Calculated properties

crystal, symmetry, case, method, remark, result
tetragonal Al2IrNiCo2Fe2, P-4m2, -, r²SCAN + spin-orbit coupling, -, "orbital moments (spins along c, Ni) 0.029 μB; orbital moments (spins along a, Ni) 0.038 μB"
tetragonal FeMnAs, P4/nmm, -, r²SCAN, -, colour CIELAB (L*) 77; colour CIELAB (a*) 0.00; colour CIELAB (b*) 5; colour CIELAB (C*) 5
cubic ordered Hf0.25Zr0.75CoPdIn, P-43m, -, r²SCAN, -, net moment 0.44 μB/atom
Ni6Sb2P, P-62m, -, r²SCAN, -, states at the Fermi level per eV per atom of its element (Ni 3d) 0.68; states at the Fermi level per eV per atom of its element (Sb 5s) 0.12; states at the Fermi level per eV per atom of its element (Sb 5p) 0.44; states at the Fermi level per eV per atom of its element (P 3p) 0.37
orthorhombic Al2ZnAu2, Pmmn, -, "Eliashberg theory (on r²SCAN's linear response, with PBEsol's spin-orbit correction)", -, "Sommerfeld coefficient γ in r2SCAN, with any correction for spin-orbit coupling 4.10 mJ/(mol K²); superconducting temperature by anisotropic Eliashberg theory in r2SCAN, with any correction for spin-orbit coupling 0.4 K; electron-phonon coupling λ in r2SCAN, with any correction for spin-orbit coupling 0.44; superconducting temperature by isotropic Eliashberg theory in r2SCAN, with any correction for spin-orbit coupling 0.3 K; London penetration depth without defects in r2SCAN, with any correction for spin-orbit coupling 36 nm; coherence length without defects in r2SCAN, with any correction for spin-orbit coupling 3007 nm"
monoclinic ordered SrSe0.2S0.8, C2/m, T/K = 300, r²SCAN+rVV10, -, frequency below which heat is carried in 100 nm grains (50%) 76 cm-1; frequency below which heat is carried in 100 nm grains (90%) 135 cm-1
Ni2RhZn6, P-3m1, -, r²SCAN, -, "electrons per atom (filled shells, Ni 3d) 9.1; band centre from the Fermi level (filled shells, Ni 3d) -1.80 eV; electrons per atom (filled shells, Rh 4d) 8.9; band centre from the Fermi level (filled shells, Rh 4d) -2.55 eV; electrons per atom (filled shells, Zn 3d) 10; band centre from the Fermi level (filled shells, Zn 3d) -7.72 eV"
monoclinic Bi6ZnO15P2, C2, -, r²SCAN, -, electron mass (along b) 0.45 m_e; electron mass (at 3° from the normal to the ab plane) 0.71 m_e; electron mass (at 3° from a) 4.3 m_e
orthorhombic CdNaK2Br5, Cmc21, -, r²SCAN+rVV10, -, mean Bader basin volume (K) 21.7 Å³; mean Bader basin volume (Na) 9.8 Å³; mean Bader basin volume (Cd) 19.2 Å³; mean Bader basin volume (Br) 40.1 Å³
spinel ZnFe2O4, Fd-3m, element: Fe, PBEsol+U+V, -, mean U by linear response 5.78 eV; mean V to the ligands by linear response 0.87 eV; d share of the valence-band top by PBEsol+U+V 15 %
cobaltite (CoAsS), -, -, r²SCAN, -, mean on site force constant (Co) 254 N/m; mean on site force constant (As) 221 N/m; mean on site force constant (S) 217 N/m
monoclinic SnAu6CuSr2, C2/m, -, r²SCAN, -, resistivity times mean free path along worst axis 41.8 ×10⁻¹⁶ Ω m²
baddeleyite (ZrO2), -, strontium incorporated on the zirconium sublattice adjacent to strontium incorporated on the zirconium sublattice, HSE06, the host may rearrange around Sr_Zr–Sr_Zr(-2); the host may rearrange around Sr_Zr(0), binding energy (positive if they attract) (Sr_Zr(-2) + Sr_Zr(0) → Sr_Zr–Sr_Zr(-2)) 1.05 eV
tetragonal ScLa2As2, P4/mbm, -, r²SCAN+rVV10, -, bulk modulus 73 GPa
tetragonal Ti2Sr2As2OF2, I4/mmm, -, r²SCAN, -, "rms displacement at 298 K (Sr, c) 0.096 Å; rms displacement at 298 K (Sr, perpendicular to c) 0.087 Å; rms displacement at 298 K (Ti, c) 0.092 Å; rms displacement at 298 K (Ti, perpendicular to c) 0.077 Å; rms displacement at 298 K (As, c) 0.079 Å; rms displacement at 298 K (As, perpendicular to c) 0.082 Å"
rhombohedral Y2PSe, R-3m, -, r²SCAN, -, colour CIELAB (L*) 46; colour CIELAB (a*) -8; colour CIELAB (b*) -18; colour CIELAB (C*) 19
tetragonal TcLi2O4, I-42d, -, r²SCAN, -, energy above hull 53 meV/atom; cohesive energy 4.84 eV/atom; density 3.45 g/cm³
orthorhombic SnAl2La2, Cmcm, -, r²SCAN, -, "electrons per atom (filled shells, La 5d) 2.1; band centre from the Fermi level (filled shells, La 5d) -1.52 eV; electrons per atom (filled shells, La 4f) 0.1; band centre from the Fermi level (filled shells, La 4f) -1.35 eV; electrons per atom (filled shells, Al 3p) 2.2; band centre from the Fermi level (filled shells, Al 3p) -2.09 eV"
tetragonal ZnAuNi2, I4/mmm, -, HSE06, -, mean Fermi velocity 6.998 10⁵ m/s
MgBi2N, P63/mmc, -, SevenNet-0 (machine-learned potential), -, shear modulus (Hill average) 17.93 GPa; Young's modulus (Hill average) 48.81 GPa; elastic constant C11 83.62 GPa; elastic constant C12 49.39 GPa; elastic constant C13 39.25 GPa; elastic constant C33 103.2 GPa
monoclinic ordered In0.5Al0.25Ga0.25P0.5Sb0.5, Cm, -, optB86b-vdW, doubtful: it includes the strain energy of another functional's geometry, energy of formation -0.18 eV/atom
IrAl2, Fm-3m, -1% uniaxial strain along [111], LDA, -, volume 16.3 Å³/atom
tetragonal VMn2O6, P42/mnm, -, r²SCAN+U, -, gap slope with pressure 15.9 meV/GPa; computed gap slope with log volume -3.73 eV; computed least direct gap slope with log volume -4.71 eV; log moment slope with log volume 0.67; hydrostatic bulk modulus 235 GPa
monoclinic Sc6O5, C2/m, -, r²SCAN, -, states at the Fermi level 0.47 per eV per atom